DFT results

Within SevenNet-l3i5 (machine-learned potential), Al2InSb3 (I-4m2) is found to have a cell volume (Z = 2) of 387.5 Å³.
Within GFN1-xTB (tight binding), rock-salt AlAs (Fm-3m) is found to have a cell volume (8 atoms) of 132.4 Å³ and a volume per atom of 16.55 Å³.
Within r²SCAN, Mo5SnO8 (P21/c) is found to have a cell volume of 656.9 Å³ and a number of atoms in the cell of 56.
AlSb was studied in revTPSS, where its cell volume (Z = 4) equals 236.1 Å³.
Ag2NiAlF7 (Imma) was studied in r²SCAN+U, where its cell volume equals 548.7 Å³ and its number of atoms in the cell equals 44.
SnO (Pmn21) was studied in PET-MAD-S 1.6+D3(BJ) (machine-learned potential), where its cell volume (Z = 2) equals 77.22 Å³.
Within r²SCAN, PdCs2Te2 (Immm) is found to have a cell volume (10 atoms) of 391.3 Å³.
Hg2AsI (R3m) was studied in PET-MAD-S 1.6 (machine-learned potential), where its cell volume (hexagonal axes, 12 atoms) equals 411.4 Å³ and its volume per atom equals 34.28 Å³.
Within r²SCAN+D3(BJ), Ga3AsSe3Te3 (R3m) is found to have a cell volume (hexagonal axes, Z = 3) of 734.0 Å³.
Within PET-OMAD-S (machine-learned potential), Mg3La (Fm-3m) is found to have a cell volume (16 atoms) of 416.2 Å³.
C6H12N2PdS4 (P-1) was studied in rVV10, where its cell volume equals 276.7 Å³ and its number of formula units Z equals 1.
IrPbLi2O6 (R3) was studied in r²SCAN, where its cell volume (hexagonal axes) equals 324.3 Å³ and its number of formula units Z equals 3.
CrMgAs2O7 (P21/c) was studied in r²SCAN+U, where its cell volume (44 atoms) equals 542.1 Å³.
MoNbN2 (P-3m1) was studied in PBE, where its cell volume (Z = 1) equals 41.89 Å³.
In5NAs4 (R3m) was studied in GFN1-xTB (tight binding), where its cell volume (hexagonal axes, 30 atoms) equals 759.5 Å³ and its volume per atom equals 25.32 Å³.
Within r²SCAN+rVV10, Ba4SiAt4 (C2/m) is found to have a cell volume of 868.9 Å³ and a number of formula units Z of 2.